formula & symmetry & method & result \\
\hline
Sc₂CBr₂ & R-3m & r2SCAN+rVV10 & unit cell volume (hexagonal axes) 298.1 Å³; number of formula units Z 3 \\
Li₂O₂ & Pnma & DFT-r2SCAN & unit cell volume (16 atoms) 128.8 Å³ \\
C40 VSi₂ & - & PET-OMat-S (machine-learned potential) & volume of the conventional unit cell 115.3 Å³; number of atoms in the cell 9; volume per atom 12.81 Å³ \\
BiAs & R3m & DFT-PBEsol & unit-cell volume (hexagonal axes) 162.6 Å³; number of formula units Z 3; volume per atom 27.10 Å³ \\
FeRhSrB₂ & I-4m2 & SevenNet-l3i5 (machine-learned potential) & cell volume V 156.3 Å³; number of atoms in the cell 10; volume per atom 15.63 Å³ \\
BiCdBaF & P4/nmm & PET-MAD-S 1.6 (machine-learned potential) & volume of the conventional unit cell (Z = 2) 215.9 Å³ \\
In₇YN₈ & Cmmm & DFT-PBEsol & cell volume V 409.2 Å³; number of atoms in the cell 32 \\
NiLa₂C₂ & I4/mmm & DFT-r2SCAN & unit cell volume (10 atoms) 188.7 Å³ \\
Cd₃SSeTe & Imm2 & DFT (LDA) & conventional cell volume (12 atoms) 336.6 Å³; volume per atom 28.05 Å³ \\
Al₄Ga₂InSc₃As₁₀ & C2 & PET-MAD-S 1.6 (machine-learned potential) & volume of the conventional unit cell 1001 Å³; number of atoms in the cell 40 \\
AuLiZn₆Pt₄ & I4/mmm & DFT-r2SCAN & conventional cell volume (Z = 2) 343.8 Å³ \\
InLaOSe₂ & P4/nmm & DFT-r2SCAN & volume of the conventional unit cell 230.4 Å³; number of atoms in the cell 10 \\